RhLaGe₃ (space group No. 223) was studied in r2SCAN, where its cell volume (Z = 8) equals 771.6 Å³.
Within r2SCAN, Al₃AgCu₂S₆ (space group No. 5) is found to have a conventional cell volume (24 atoms) of 461.3 Å³.
MnPtCoGe (space group F-43m) was studied in PBEsol, where its unit cell volume (16 atoms) equals 211.5 Å³ and its volume per atom equals 13.22 Å³.
Within PBE, Pu2C3-type Ce₂C₃ is found to have a unit cell volume (40 atoms) of 595.2 Å³.
NaGaH8 (space group I-4) was studied in r2SCAN, where its volume of the conventional unit cell (20 atoms) equals 296.4 Å³.
malayaite (SnCaSiO₅) was studied in HSE06+D3, where its cell volume (Z = 4) equals 383.0 Å³ and its volume per atom equals 11.97 Å³.
Within r2SCAN, CuAu₅ (space group No. 164) is found to have a unit cell volume of 100.1 Å³ and a number of formula units Z of 1.
Within PET-OMat-S (machine-learned potential), In4GaAs5 (space group Imm2) is found to have a unit cell volume of 568.4 Å³, a number of formula units Z of 2 and a volume per atom of 28.42 Å³.
InLi₂Sb (space group No. 225) was studied in r²SCAN+rVV10, where its volume of the conventional unit cell (16 atoms) equals 330.6 Å³.
Within PET-OMat-S (machine-learned potential), HgZnMgTe₃ (space group No. 44) is found to have a unit cell volume (12 atoms) of 402.6 Å³ and a volume per atom of 33.55 Å³.
Within PBEsol, PbAu₂ (space group No. 227) is found to have a volume of the unit cell of 503.3 Å³ and a number of atoms in the cell of 24.
MgLiBN₂ (space group No. 119) was studied in HSE06, where its unit-cell volume (10 atoms) equals 125.9 Å³.